DFT results

| Formula | Symmetry | Functional | Bulk modulus B [GPa] |
|---|---|---|---|
| Mo₃Rh₂Ni | P6̄m2 | HSEsol | 297 |